First-principles data

compound  space group  theory  remark  result
CoNiAl2  #123  r²SCAN  -  volume of the conventional unit cell (Z = 1) 46.40 Å³
CsKCaH4  #107  GGA-PBEsol  -  volume of the conventional unit cell 291.5 Å³; number of formula units Z 2
Ta2MnNi  #123  r²SCAN  -  cell volume V (4 atoms) 56.91 Å³
LaMnGa  #129  HSE  not the ground state; doubtful  unit cell volume 147.2 Å³; number of atoms in the cell 6
Cu5Au6  #139  r²SCAN  -  unit cell volume 326.3 Å³; number of atoms in the cell 22; volume per atom 14.83 Å³
NbMo3  #2  GGA-PBEsol  -  volume of the conventional unit cell 126.4 Å³; number of atoms in the cell 8; volume per atom 15.80 Å³
In4P2NSb  R3m  MACE-MPA-0 (machine-learned potential)  -  volume of the conventional unit cell (hexagonal axes, Z = 3) 618.2 Å³
HfVB2  #194  GGA-PBE  -  volume of the unit cell 95.60 Å³; number of formula units Z 2